| crystal | symmetry | theory | permittivity at 633 nm (ε1) | permittivity at 633 nm (ε2) |
|---|---|---|---|---|
| Sc4As3S | Cmmm | r²SCAN | 8.9 | 8.7 |
| SrPt2Si | P6222 | r²SCAN | 2.9 | 10 |
| Rh2IrAl | I4/mmm | r²SCAN | -1.7 | 37 |
| ScRh2Sn | P4/mmm | r²SCAN | 5.2 | 16 |